DFT results

compound, space group, case, functional, result
AuOCl, R-3, -, HSE, "calculated Eg (direct) 2.49 eV; calculated fundamental gap including spin–orbit effects 2.41 eV; calculated direct gap Eg,dir with spin-orbit coupling included 2.50 eV"
InGeTe₂, R-3m, -, rev-vdW-DF2, frequency of the lowest Γ-point optical mode (negative values denote imaginary frequencies) 52.43 1/cm
(0001)-oriented VMo₆ surface, R-3m, 6.3-Å-thick slab, HISS, calculated VBM–CBM gap 0.00 eV
MoTeS, P6₃mc, -, r2SCAN+rVV10, basal-plane hole effective mass 0.79 m₀; hole effective mass along c 1.8 m₀
Sc₄As₃S, Cmmm, -, r²SCAN, real dielectric function ε1(633 nm) 8.9; dielectric loss factor ε″ at 633 nm wavelength 8.7
Na₃BiCl₆, R-3, -, r2SCAN+rVV10, basal-plane hole effective mass 9.1 m₀; hole effective mass along c 2.2 m₀
YTeI, Pmmn, -, HSE06+D3, density 4.850 g/cm³; mean distance to the closest neighbouring atom 3.036 angstrom; lattice parameter a 4.332 angstrom; lattice parameter b 6.091 angstrom; lattice constant c 8.912 angstrom; mean bond length between the Te site and its 4 nearest neighbours 3.061 angstrom
Ag₂S₂O₇, C2/m, -, r²SCAN, mean atoms-in-molecules (AIM) charge on Ag 0.81 e; mean atoms-in-molecules (AIM) charge on S 4.02 e; mean atoms-in-molecules (AIM) charge on O -1.38 e